r²SCAN predicts that ScMg2Zn3 intermetallic (P-3m1) has an E_above_hull of 23 meV per atom, a cohesion energy of 2.22 eV/atom, a Fermi-level density of states of 0.33 per eV per atom, a band value of the electronic specific heat coefficient of 4.62 mJ/(mol K²) and a crystallographic density D_x of 4.59 g/cm3.